At the r2SCAN level, trigonal La₃Cu₈Zn in P3m1, No. 156 shows a width of hyperbolic range of 0.00 eV and a mean interband ε2 from 800 to 2500 nm of 52.